When Hf2Ir2Co2SnAl [P-4m2] is calculated with PBEsol, the conventional cell volume is 122.0 Å³, the number of atoms in the cell is 8 and the volume per atom is 15.26 Å³.